Computed values

According to r2SCAN+rVV10, Cs3In2I5Br2 (I4/mmm) has a small-sphere absorption in water over the 400–700 nm range of 3.5 μm²/μm³ and a small-sphere absorption in water over the 700–1350 nm range of 17 μm²/μm³. According to DFT-r2SCAN, CaPd8Pt4 (I4/mmm) has a Vzz(Ca) of 0.26 ×10²¹ V/m², an EFG asymmetry parameter η at the Ca site of 0.00, a size of the Ca NMR quadrupolar coupling CQ of 0.253 MHz and a highest Ca NQR frequency of 0.054 MHz.